BOS (P1) / r2SCAN+rVV10 / bulk modulus: 36 GPa
V4FeNiO12 (C2) / r2SCAN+U / bulk modulus: 67 GPa
ScTi2Ru3 (P4/mmm) / r2SCAN / bulk modulus: 200 GPa
Rb4AuBr2Cl (P2/m) / LDA / bulk modulus: 21 GPa
TiZr15Zn16N32 (P1) / r2SCAN / bulk modulus: 121 GPa
InBiTe2 (R-3m) / r2SCAN+rVV10 / bulk modulus: 37 GPa
HfSrF6 (Fm-3m) / PBEsol / bulk modulus: 52 GPa
PtCo5 (C2/m) / r2SCAN / bulk modulus: 204 GPa